First-principles data

At the r²SCAN+rVV10 level, GaSbTe₃ [P2₁/m] shows a V/N of 33.2 Å^3/atom.
According to rev-vdW-DF2, SrAl₂Po₄ [I422] has a V/N of 36.4 Å^3/atom.